Compound & Space group & Functional & Phonon contribution to the entropy (T = 50 K) [J/(mol K)] & Phonon contribution to the entropy (T = 100 K) [J/(mol K)] & Phonon contribution to the entropy (T = 200 K) [J/(mol K)] & Phonon contribution to the entropy (T = 298 K) [J/(mol K)] & Phonon contribution to the entropy (T = 600 K) [J/(mol K)] & Phonon contribution to the entropy (T = 1000 K) [J/(mol K)] \\
\hline
TiW & Cmmm & r²SCAN & 5.2 & 20.0 & 46.4 & 64.6 & 98.4 & 123.6 \\
Cu3(AsO4)2 & P-1 & r²SCAN & 20 & 69 & 172 & 257 & 447 & 603 \\